DFT results

When a (001)-oriented surface of Co-Ni compound Co4Ni3 (space group Immm) (Ni termination above Co, Ni, Co and Ni) is calculated with r2SCAN meta-GGA, the vacuum work function is 4.4 eV.

When the (11-20) surface of millerite (NiS) (space group R3m) (9.4 Å film) is calculated with r2SCAN meta-GGA, the vacuum work function is 5.5 eV.

We ran r2SCAN meta-GGA on a (100)-oriented surface of Fe-Ni compound Fe3Ni (space group Cmmm) and found that its vacuum work function is 4.1 eV.

We ran r2SCAN meta-GGA on a (10-11)-oriented surface of Hg-Bi compound HgBi2 (space group P-3m1) (9.4 Å film) and found that its vacuum work function is 4.1 eV.